DFT results

Experimentally, ZnS (phase not stated) has a refractive index of 2.3 (approximate) and an electronic permittivity of 5.2. Experimentally, ZnS (wurtzite, P63mc) has a size of the birefringence of 0.004 (single crystal, at 1400 nm). We ran r²SCAN shifted to the HSE06 gap on 9R-ZnS and found that its long-wavelength limit of the optical refractive index n∞ is 2.28, its electronic part of the relative permittivity (εel) is 5.20, its n at 589 nm is 2.37, its birefringence Δn at long wavelengths is 0.012, its Δn(589 nm) is 0.013 and its Vd is 20.

When LuTeCl (space group Pmmn) is calculated with r²SCAN+rVV10, the per-atom electron population of the occupied Lu(5d) states is 1.9, the per-atom electron population of the occupied Lu(4f) states is 14, the DOS-weighted average of E − E_VBM over occupied Lu 4f states is -5.40 eV, the per-atom electron population of the occupied Te(5s) states is 1.7, the DOS-weighted average of E − E_VBM over occupied Te 5s states is -10.81 eV and the per-atom electron population of the occupied Te(5p) states is 4.6.

When BaCF (space group C2/m) ((001) in-plane biaxial strain of +2.4%) is calculated with r²SCAN+D3(BJ)-ATM, the ε(0) is 8.7.

We ran r²SCAN on La8MgCo4 (space group C2/m) and found that its Fermi-level DOS projected onto La 5d orbitals (per eV per La atom) is 0.85, its Fermi-level DOS projected onto La 4f orbitals (per eV per La atom) is 0.081 and its Fermi-level DOS projected onto Co 3d orbitals (per eV per Co atom) is 0.25.

We ran r²SCAN+rVV10 on TiSe3 (space group P21/m) and found that its CBM effective mass is 0.48 m₀.

Experiment gives YVO4 (I41/amd) a density of 4.22 g/cm³ (298 K). When YVO4 (space group I41/amd) is calculated with r²SCAN, the mass density is 4.24 g/cm³, the ΔE vs. competing phases is -203 meV atom⁻¹ and the cohesive energy (E_coh) is 6.64 eV per atom.

We ran r²SCAN with HSE06 band edges on N on O's site in Li2O2 (space group C2/m) and found that its full width at half maximum of the emission band at 300 K for hole capture at charge -1 is 0.89 eV.

When CaYAuSi3 (space group Fmmm) is calculated with r²SCAN, the calcium electric field gradient (Vzz) is -0.83 ×10²¹ V/m², the ηQ(Ca) is 0.48, the Ca quadrupolar coupling constant CQ (absolute value) is 0.821 MHz, the highest Ca NQR frequency is 0.172 MHz, the yttrium electric field gradient (Vzz) is -1.70 ×10²¹ V/m² and the ηQ(Y) is 0.81.

When BaSiN2 (space group Cmce) is calculated with r²SCAN+U ΔSCF, scaled to measurement, the estimated position of the lowest-energy 4f–5d absorption of trivalent cerium is 3.12 eV.

We ran r²SCAN on ScHfIrPt (space group F-43m) and found that its Drude plasma frequency is 6.42 eV, its rms electron group velocity at EF is 6.53 ×10⁵ m/s and its λ × ρ0 is 8.04 ×10⁻¹⁶ Ω m².

We ran r²SCAN on RbK3(SeO4)2 (space group P-3m1) and found that its in-plane (ab) electron effective mass is 0.56 m₀ and its effective electron mass in the c direction is 0.50 m₀.

We ran HSE06 on TlY2CuS4 (space group Cmcm) and found that its birefringence Δn (λ = 248 nm, HSE06 bands) is 0.430 and its HSE06 refractive index at 248 nm is 2.91.

We ran r²SCAN+rVV10 on SbPO4 (space group P21/m) and found that its percentage lattice strain Δa/a at 1% volume dilatation is 0.39, its percent change in lattice parameter b per 1% change in volume is 0.10 and its percentage change in lattice constant c for a volume change of 1% is 0.52.

When BaCu2(PO4)2 (space group P-1) is calculated with r²SCAN+U, the formation energy per atom is -2.27 eV per atom.

We ran r²SCAN+rVV10 on CdGa2Br6 (space group C2/c) and found that its per-atom electron population of the occupied Cd(4d) states is 10, its DOS-weighted average of E − E_VBM over occupied Cd 4d states is -6.97 eV, its per-atom electron population of the occupied Ga(4s) states is 1.1, its DOS-weighted average of E − E_VBM over occupied Ga 4s states is -6.24 eV, its per-atom electron population of the occupied Ga(4p) states is 1.7 and its per-atom electron population of the occupied Br(4p) states is 5.4.

When a neutral Pd monovacancy in BaPdGe3 (space group I4mm) (in the palladium-rich limit) is calculated with r²SCAN, the unrelaxed formation energy E_f is 2.29 eV and the change in total magnetic moment is 0.0 μB.

We ran PBEsol on Zr3Nb2MoO (space group Fd-3m) and found that its formation energy per atom is -0.85 eV per atom.

When RbCaSb (space group P4/nmm) is calculated with r²SCAN+rVV10, the K0 is 20 GPa.

When V5As (space group Cmmm) is calculated with r²SCAN, the R(450 nm) is 54 %, the R(550 nm) is 53 %, the R(633 nm) is 54 % and the R(650 nm) is 55 %.

When a Mg-on-Tl substitution in ScTlIn2Cl6 (space group R3) (1-in-4 replacement) is calculated with r²SCAN, the total spin magnetic moment of the cell is 1 μB and the maximum spin magnetic moment on a single atom is 0.233 μB.

When HfMo2(110) on a V2GaC(0001) substrate is calculated with r²SCAN+rVV10, the W_sep is 4.59 J m⁻², the minimum distance across the interface d_min is 2.56 Å and the CPD is -0.80 eV.

When ZnIn2Bi (space group R3m) is calculated with r²SCAN+rVV10, the formation energy per atom is 0.07 eV per atom.

When Mg4Ag2Ga (space group R-3m) is calculated with r²SCAN, the K0 is 53 GPa.

We ran r²SCAN+SOC on Sn substituting for Zn in Y2ZnAl (space group Amm2) (1 in 6) and found that its density of states within about 0.4 eV of the Fermi energy is 0.864 states/eV per atom.